Within r²SCAN+rVV10, SrSn2Se3 in No. 26 is found to have an E above hull of 108 meV per atom, a cohesive energy of 3.84 eV/atom, a volumetric mass density of 5.53 g/cc and a ΔH_f (incl. SOC) of -1.000 eV/atom.
VRhAs in No. 62 was studied in r²SCAN, where its E above hull equals 0.0 meV per atom, its cohesive energy equals 4.95 eV/atom and its volumetric mass density equals 8.62 g/cc.
Li3MnPtO6 in No. 5 was studied in r²SCAN, where its E above hull equals 82 meV per atom, its cohesive energy equals 4.44 eV/atom, its volumetric mass density equals 5.74 g/cc and its ΔH_f (incl. SOC) equals -1.659 eV/atom.
NpNb2O8 in No. 12 was studied in r²SCAN, where its E above hull equals 17 meV per atom, its cohesive energy equals 6.53 eV/atom, its volumetric mass density equals 6.78 g/cc and its ΔH_f (incl. SOC) equals -2.917 eV/atom.
Within r²SCAN+rVV10, C14H20Se4 in P21/c is found to have an E above hull of 239 meV per atom, a cohesive energy of 4.28 eV/atom and a volumetric mass density of 2.13 g/cc.
Sr2OBrCl in No. 12 was studied in r²SCAN+rVV10, where its E above hull equals 71 meV per atom, its cohesive energy equals 4.70 eV/atom and its volumetric mass density equals 3.83 g/cc.
C10H17NO6 in P21 was studied in r²SCAN+rVV10, where its E above hull equals 186 meV per atom, its cohesive energy equals 4.52 eV/atom and its volumetric mass density equals 1.53 g/cc.
Within r²SCAN+rVV10, CaGeI4 in No. 12 is found to have an E above hull of 7 meV per atom, a cohesive energy of 3.09 eV/atom, a volumetric mass density of 4.53 g/cc and a ΔH_f (incl. SOC) of -1.055 eV/atom.
SrCeN2 in No. 166 was studied in r²SCAN, where its E above hull equals 0.0 meV per atom, its cohesive energy equals 5.24 eV/atom and its volumetric mass density equals 6.19 g/cc.
K3TiF6 in No. 2 was studied in r²SCAN+U, where its E above hull equals 15 meV per atom and its volumetric mass density equals 2.74 g/cc.
C10H10Br6N2O2U in No. 2 was studied in r²SCAN+rVV10, where its E above hull equals 193 meV per atom, its cohesive energy equals 4.69 eV/atom, its volumetric mass density equals 3.13 g/cc and its ΔH_f (incl. SOC) equals -0.482 eV/atom.
In experiments on SrSO4 (celestite, Pnma), the density is 3.97 g/cm³ (specific gravity). strontium sulphate (SrSO4) in No. 14 was studied in r²SCAN, where its E above hull equals 0.0 meV per atom, its cohesive energy equals 5.11 eV/atom and its volumetric mass density equals 3.82 g/cc.